First-principles data

MS-B86bl gives GaZnZrHf [I-4m2, no. 119] a unit cell volume (Z = 2) of 144.6 Å³ and a volume per atom of 18.07 Å³. r2SCAN+rVV10 gives FrBO<sub>2</sub> [Pnma, no. 62] a cell volume V (Z = 4) of 301.4 Å³. r²SCAN gives AuPd<sub>3</sub>Sr<sub>2</sub> [R-3m, no. 166] a unit cell volume (hexagonal axes, 18 atoms) of 374.8 Å³. r2SCAN+rVV10 gives VCrO<sub>2</sub>F<sub>4</sub> [P1, no. 1] a unit cell volume of 90.80 Å³ and a number of atoms in the cell of 8. PBEsol predicts that D03 Fe3Ga [Fm-3m] has a volume of the conventional unit cell (Z = 4) of 184.9 Å³. PBEsol gives B2 potassium chloride [Pm-3m, no. 221] a volume of the conventional unit cell of 51.89 Å³ and a number of atoms in the cell of 2. r²SCAN gives Ca2RuH6 [Fm-3m] a unit cell volume of 371.2 Å³ and a number of atoms in the cell of 36. PET-OMat-S (machine-learned potential) predicts that Sn<sub>3</sub>PbS<sub>4</sub> [Cmmm, no. 65] has a unit cell volume of 408.1 Å³ and a number of atoms in the cell of 16.